With r2SCAN+rVV10, we obtain for Ag2CdGeTe2Se2 in C2 a K of 42.5 GPa.